DFT results

Formula	Symmetry	System	Method	Remark	Result
TiRe (110) [Pm-3m] on top of AlN (11-20) [P6_3mc]	-	-	r²SCAN+rVV10	this method failed a lab check: work of separation	work of interfacial separation 2.80 J m-2
Tl2BeSnSe4	I-4, tetragonal	-	HSE06	-	theoretical VBM–CBM gap 2.0 eV
Pd5PtAu2	Pbam, orthorhombic	-	r2SCAN	-	ε2 at 0.5 eV excluding the intraband (Drude) term 78; ε2 at 0.75 eV excluding the intraband (Drude) term 51; ε2 at 1 eV excluding the intraband (Drude) term 38; ε2 at 1.25 eV excluding the intraband (Drude) term 31; ε2 at 1.5 eV excluding the intraband (Drude) term 26; ε2 at 2 eV excluding the intraband (Drude) term 17
YbFe6Ga6	Immm, orthorhombic	-	r2SCAN	-	relative change in magnetic moment per unit volumetric strain, (dM/M)/(dV/V) 1.20; bulk modulus −V(∂P/∂V) 120 GPa
Ce2Zn5Pb	Cmcm, orthorhombic	-	r2SCAN	-	μ_0M_s 0.15 T; Fermi-level spin polarization 32 %
chalcopyrite MgGeP2	-	-	r2SCAN	signs depend on the cell's orientation	e14 component of the piezoelectric stress tensor 0.11 C/m²; e36 component of the piezoelectric stress tensor 0.19 C/m²
monoclinic ZrO2	P21/c	N on O's site next to Ti on Zr's site	HSE06	N_O–Ti_Zr(+7) may not be converged; the host may rearrange around Ti_Zr(+2)	pair binding energy for N(O)^+5 + Ti(Zr)^+2 -> (N(O)-Ti(Zr))^+7 (isolated defects minus complex) 0.98 eV
La2CuTe4	P2_1/m, monoclinic	-	r²SCAN+rVV10	-	density of states at the Fermi level 0.11 per eV per atom
Ra3Ti3O8	P-1, triclinic	-	r²SCAN+U	-	electron density-of-states effective mass 2.6 mₑ; effective conduction band density of states (300 K) 1e+20 cm^-3; energy of the next same-spin conduction band above the lowest conduction band 0.03 eV; hole eff. mass 1.7 mₑ; hole density-of-states effective mass 2.5 mₑ; effective DOS Nv (T = 300 K) 9.9e+19 cm^-3
Na2PtF6	P321, trigonal	temperature: 300 K	r2SCAN	-	median heat-carrier MFP 16 nm; median speed of heat-carrying phonons 1.5 km s⁻¹; median heat-carrier lifetime 9.3 ps
C3H8INO2	P2_1/c, monoclinic	-	r²SCAN+rVV10	-	electron mass 6° off the ab-plane normal 5.1 mₑ; me* along b 11 mₑ; electron effective mass at 6° from the a axis 12 mₑ
Na3VB6O13	P2_12_12_1, orthorhombic	-	B3LYP	it relaxed far from the starting structure	theoretical smallest valence-to-conduction band separation at the same k-point 5.57 eV
La2Ir2Pt2P3	I-4m2, tetragonal	-	r2SCAN	-	Pt–P nearest-neighbor distance 2.34 Å; Ir–P nearest-neighbor distance 2.46 Å; La–P nearest-neighbor distance 3.11 Å
Ba2AgUS5	Cmc2_1, orthorhombic	-	r²SCAN+rVV10	-	energy above the convex hull 23 meV/atom; energy of cohesion 5.00 eV per atom; volumetric mass density 5.50 g/cc; formation energy E_f calculated with spin–orbit coupling (SOC) -1.785 eV per atom
Be2SeS	P-4m2, tetragonal	temperature: 600 K	r2SCAN	-	50% thermal conductivity accumulation frequency 93 1/cm; 90% thermal conductivity accumulation frequency 208 1/cm
AgBi3Se5	C2/m, monoclinic	-	r²SCAN+rVV10	-	K0 45 GPa